When monoclinic C₁₈H₁₀Cr₂O₆ in P2₁/c is calculated with r²SCAN+rVV10, the total magnetic moment is 0.00 μB per formula unit.
We ran optB88-vdW on monoclinic CoPt₂Ni intermetallic in C2/m (remark: another spin order may be lower) and found that its total magnetic moment is 3.36 μB per formula unit.